vdW-DF-C09 run on HfPtS2Se2 [C2/m] finished: unit cell volume (Z = 2) = 253.5 Å³, volume per atom = 21.13 Å³
r2SCAN meta-GGA run on SrCaLu2O5 [P21/m] finished: unit cell volume (72 atoms) = 1014 Å³
r2SCAN meta-GGA run on Sc₈RuPd₅CuAu [P4/nmm] finished: conventional cell volume (Z = 2) = 569.3 Å³
DFT (PBEsol) run on W4Al3InO16 [P-1] finished: volume of the conventional unit cell (24 atoms) = 255.3 Å³
DFT-LDA run on ZrTaSnSe₆ [P3m1] finished: unit cell volume (Z = 1) = 204.5 Å³
MS-PBEl run on La₂PtAu [R3m] finished: cell volume (hexagonal axes) = 342.1 Å³, number of formula units Z = 3, volume per atom = 28.51 Å³
r2SCAN+rVV10 run on Cs₂PaSnTe₄ [P2/m] finished: unit cell volume = 323.8 Å³, number of formula units Z = 1, volume per atom = 40.48 Å³
DFT (PBEsol) run on Ag₂Ni₂AsP [P4mm] finished: unit-cell volume = 87.07 Å³, number of formula units Z = 1
r2SCAN+rVV10 run on Cs₄Sb₂O₅ [Cm] finished: unit-cell volume = 579.7 Å³, number of atoms in the cell = 22
DFT (PBEsol) run on MgZn₄S₃Te₂ [Imm2] finished: unit-cell volume (20 atoms) = 464.5 Å³, volume per atom = 23.23 Å³
PET-MAD-S 1.6 (machine-learned potential) run on Ta3NbAs2P2 [Cm] finished: volume of the unit cell = 265.7 Å³, number of atoms in the cell = 16
r2SCAN meta-GGA run on NiPtSn₂ [P-3m1] finished: unit cell volume = 74.48 Å³, number of formula units Z = 1
DFT-LDA run on GePb₂ [I-4m2] finished: unit cell volume (Z = 4) = 382.8 Å³, volume per atom = 31.90 Å³
DFT (PBEsol) run on platinum(II) sulfide [P4₂/mmc] finished: unit cell volume = 73.06 Å³, number of atoms in the cell = 4
rigid-ion Morse (force field) run on zinc metagermanate ilmenite finished: unit cell volume (hexagonal axes, Z = 6) = 291.8 Å³, volume per atom = 9.728 Å³
r2SCAN+rVV10 run on TlTe₂ [P-3m1] finished: unit cell volume (Z = 1) = 93.63 Å³